Within r2SCAN+U, LiMoO2 (lithium molybdenum oxide) (C2/m) is found to have an E above hull of 0.0 meV/atom and a ρ of 5.53 g/cc.
Cs2Ni2PaS4 (C2/m) was studied in r2SCAN, where its E above hull equals 22 meV/atom, its cohesive energy equals 4.51 eV per atom, its ρ equals 5.73 g/cc and its E_form (SOC) equals -1.307 eV per atom.
Within r2SCAN+rVV10, PbDyAgCl6 (lead dysprosium silver chloride) (P-31c) (remark: 4f levels left out) is found to have an E above hull of 39 meV/atom, a ρ of 4.57 g/cc and an E_form (SOC) of -1.774 eV per atom.
Within r2SCAN, CsReO2Cl4 (P21/c) is found to have an E above hull of 0.0 meV/atom, a cohesive energy of 3.85 eV per atom, a ρ of 3.87 g/cc and an E_form (SOC) of -1.452 eV per atom.
Rb2HgF8 (rubidium mercury fluoride) (C2/m) was studied in r2SCAN, where its E above hull equals 28 meV/atom, its cohesive energy equals 2.44 eV per atom, its ρ equals 4.27 g/cc and its E_form (SOC) equals -1.637 eV per atom.
As2Se2S (C2/m) was studied in r2SCAN+rVV10, where its E above hull equals 36 meV/atom, its cohesive energy equals 3.04 eV per atom and its ρ equals 4.76 g/cc.
Within r2SCAN+rVV10, LaAgSnTe3 (lanthanum silver tin telluride) (Cmcm) is found to have an E above hull of 88 meV/atom, a cohesive energy of 3.89 eV per atom, a ρ of 6.63 g/cc and an E_form (SOC) of -0.819 eV per atom.
Na3LiMn2O6 (sodium lithium manganese oxide) (C2/m) was studied in r2SCAN+U, where its E above hull equals 47 meV/atom and its ρ equals 3.95 g/cc.